Computed values

Al2Pd3Pt3 (Pmmm) by DFT (r2SCAN) → C_abs/V of a small sphere in water (400–700 nm) 12 μm²/μm³, C_abs/V of a small sphere in water (700–1350 nm) 4.8 μm²/μm³
CuGaLaNi (R3m) by DFT (r2SCAN) → density of states within about 0.4 eV of the Fermi energy 0.680 states/eV per atom
Hg3STe2 (Cmc21) by optPBE-vdW → cell volume per atom 33.8 Å³ per atom
C3Ho2Mo2 (C2/m) by DFT (r2SCAN) → C_abs/V of a small sphere in water (400–700 nm) 19 μm²/μm³, C_abs/V of a small sphere in water (700–1350 nm) 5.8 μm²/μm³